{"compound": "HfPtZn2", "space_group": "Fm-3m", "method": "LAK", "unit cell volume (16 atoms) [Å³]": 254.2}
{"compound": "Zn2NF", "space_group": "Pna2_1", "method": "r2SCAN", "volume of the unit cell (Z = 4) [Å³]": 259.2}
{"compound": "SbP4TaO10", "space_group": "Pc", "method": "PBE", "volume of the conventional unit cell [Å³]": 492.5, "number of formula units Z": 2, "volume per atom [Å³]": 15.39}
{"compound": "chalcopyrite CuInS2", "space_group": "I-42d", "method": "SevenNet-l3i5+D3(BJ) (machine-learned potential)", "unit cell volume [Å³]": 334.3, "number of formula units Z": 4}
{"compound": "CaLaIrCu", "space_group": "Amm2", "method": "r2SCAN", "cell volume [Å³]": 188.2, "number of formula units Z": 2}
{"compound": "Ca3PtSi5", "space_group": "P-62m", "method": "r2SCAN", "volume of the unit cell (Z = 1) [Å³]": 185.8}
{"compound": "W2RuPt", "space_group": "Cmmm", "method": "rSCAN", "unit-cell volume (8 atoms) [Å³]": 118.9, "volume per atom [Å³]": 14.87}
{"compound": "Al2AsSb", "space_group": "P-4m2", "method": "PBE", "unit cell volume [Å³]": 106.8, "number of formula units Z": 1}
{"compound": "Nb3VN4", "space_group": "P-6m2", "method": "PET-OMat-S (machine-learned potential)", "volume of the unit cell (8 atoms) [Å³]": 84.21}
{"compound": "Li2BaO2", "space_group": "C2/c", "method": "r2SCAN", "conventional cell volume (Z = 4) [Å³]": 277.6}
{"compound": "HgZn2SeTe2", "space_group": "I-4m2", "method": "Stillinger-Weber (force field)", "unit cell volume (Z = 2) [Å³]": 335.9, "volume per atom [Å³]": 27.99}
{"compound": "Cd2Hg3S4Se", "space_group": "Imm2", "method": "HSE06", "unit cell volume [Å³]": 530.8, "number of formula units Z": 2}
{"compound": "CuC", "space_group": "Cmce", "method": "r2SCAN+rVV10", "unit cell volume [Å³]": 210.6, "number of formula units Z": 8, "volume per atom [Å³]": 13.16}
{"compound": "Be3ZnSe4", "space_group": "P-43m", "method": "r2SCAN", "unit-cell volume (8 atoms) [Å³]": 148.3, "volume per atom [Å³]": 18.53}
{"compound": "InPS4", "space_group": "I-4", "method": "vdW-DF2", "unit cell volume (Z = 2) [Å³]": 322.4, "volume per atom [Å³]": 26.87}
{"compound": "CaPbCl4", "space_group": "C2/m", "method": "vdW-DF-cx", "cell volume [Å³]": 358.4, "number of atoms in the cell": 12}